Computed values

manganese fluorosilicate (space group P2$_1$/c)
functional: r²SCAN+SOC
magnetocrystalline anisotropy coefficient: 0.0096 MJ/m³
magnetic anisotropy energy (MAE): 0.0059 meV per magnetic atom

FeRh4Ir4 (space group I4/mmm)
functional: r²SCAN+SOC
magnetocrystalline anisotropy coefficient: 5.24 MJ/m³
magnetic anisotropy energy (MAE): 4.1 meV per magnetic atom
spin contribution to the magnetization: 0.20 T